DFT results

Crystal & Space group & System & Functional & Remark & Result \\
\hline
MgHgGe2P4 & I-4 & +2.4% uniaxial strain along [001] & TM & - & mean electron effective mass 0.13 m_e \\
rhombohedral Sn2Te2Se & R-3m & two-dimensional structure, 2 monolayers & r²SCAN+rVV10 & - & theoretical band gap 0.00 eV \\
triclinic HfTiO4 & P-1 & Ti interstitial & r²SCAN with HSE06 band edges & further charges may be stable & transition level above valence band (+4/+3) 3.00 eV; transition level below conduction band (+4/+3) 1.92 eV; transition level above valence band (+3/+2) 3.25 eV; transition level below conduction band (+3/+2) 1.67 eV; transition level above valence band (+2/+1) 3.91 eV; transition level below conduction band (+2/+1) 1.01 eV \\
monoclinic YInI4 & C2/m & - & r²SCAN+rVV10 & - & lowest optical phonon at the zone centre (negative if imaginary) 29.68 cm⁻¹ \\